Compound  Space group  Theory  Result
HfVCr$_{2}$N$_{2}$  Amm2  MACE-MPA-0 (machine-learned potential)  unit cell volume (12 atoms) 135.2 Å³
PdGeSi  P4/nmm  MS-B86bl  cell volume 101.0 Å³; number of atoms in the cell 6
La2S3  Pnma  PET-OMAD-S (machine-learned potential)  volume of the unit cell 493.9 Å³; number of formula units Z 4
V$_{8}$Ru  I4/mmm  DFT (r2SCAN)  cell volume 237.3 Å³; number of atoms in the cell 18